DFT results

formula & space group & system & method & binding energy (BE) of one additional He atom [eV] & V(host + one He atom) − V(host) [Å3] & change in total cell magnetisation on addition of one helium atom [μB] \\
\hline
ZnZr$_{6}$N$_{3}$ (zinc zirconium nitride) & P2$_{1}$/m & helium interstitial defect & r²SCAN & -2.05 & 5.8 & 0.00 \\